Calculated properties

## thiospinel Ni2CoS4 (space group Fd-3m)
DFT-r2SCAN results
mean atomic volume: 15.3 Å3/atom